KNaCeCl6 (P-31c) by r²SCAN+rVV10 => energy separation ΔE to the next valence band 0.00 eV
YBiO₄ (C2/c) by SevenNet-l3i5 (machine-learned potential) => enthalpy of formation -1.99 eV/atom
CaMg₂Pt (Cmcm), neutral vacant Mg site, Mg-rich growth conditions by r2SCAN => ΔEf 1.43 eV
GaCr₃VSe₈ (R3m) by r2SCAN => centre of gravity of the occupied V 3d states with respect to the Fermi energy -2.12 eV, Se 4p electron count per atom (filled states) 4.5, centre of gravity of the occupied Se 4p states with respect to the Fermi energy -3.22 eV
Ag3VO4 (I-42m), electrons by HSE06+SOC => Seebeck coefficient (1e+18 cm⁻³ doping, 600 K) -534 μV/K, Seebeck coefficient (1e+19 cm⁻³ doping, 600 K) -337 μV/K, Seebeck coefficient (1e+20 cm⁻³ doping, 600 K) -155 μV/K
ordered In₀.₈₇₅Ga₀.₁₂₅P (F4̄3m), vacant P site, 16e site, x = 0.88, y = 0.88, z = 0.88, in the growth limit that most favours the defect by r²SCAN+rVV10 with HSE06 band edges => formation energy in the +1 charge state with the Fermi level at the valence band maximum 1.02 eV, formation energy in the 0 charge state with the Fermi level at the valence band maximum 2.01 eV, formation energy in the -1 charge state with the Fermi level at the valence band maximum 3.04 eV, formation energy in the -2 charge state with the Fermi level at the valence band maximum 4.87 eV
Rb₃Ce(PO₄)₂ (P3̄m1) by r²SCAN+U => energy above the convex hull 0.0 meV/atom, mass per unit volume 4.06 g/cc
Mn₂FeWO₆ (P1) by r²SCAN+U => compression modulus 149 GPa